DFT results

Within TPSS, 15R-ZnS (+4.5% (0001) biaxial strain) is found to have a computed electronic band gap of 1.9 eV. In experiments on unstrained ZnS (zinc blende, F-43m), the band gap is 3.7 eV.
LiAgTa2S6 (space group R3) was studied in mTASK, where its computed electronic band gap equals 1.2 eV.
Within HSE06 hybrid DFT, Sn₄Te₃S (space group #31) is found to have a computed electronic band gap of 0.3 eV.
Tl3ScPu2Te6 (space group C2/m) was studied in r2SCAN+rVV10, where its computed electronic band gap equals 0.5 eV.
Within HSE06 hybrid DFT, In₆PSb₅ (space group #21) (at a pressure of 0.5 GPa) is found to have a computed electronic band gap of 0.4 eV.
AgBSe₂ (space group #122) was studied in r2SCANh, where its computed electronic band gap equals 2.7 eV.
MnPo (space group #216) was studied in HSE06+D3, where its computed electronic band gap equals 2.2 eV.
stannite Cu₂CdSiTe₄ (+2% (110) biaxial strain) was studied in GW (G0W0@HSE06), where its computed electronic band gap equals 1.0 eV.
monoclinic RbH₂PO₄ (space group #14) was studied in HSE06 hybrid DFT, where its computed electronic band gap equals 7.1 eV.
Within HSE06 hybrid DFT, YWO₄Cl (space group #12) is found to have a computed electronic band gap of 4.5 eV.
Within HSE06 hybrid DFT, Nd(HCO₂)₃ (space group #160) (remark: 4f levels left out) is found to have a computed electronic band gap of 6.0 eV.
A randomly mixed alloy of Hf₀.₅Zr₀.₅Se₃ (space group #11) was studied in HSE06 hybrid DFT, where its computed electronic band gap equals 1.0 eV.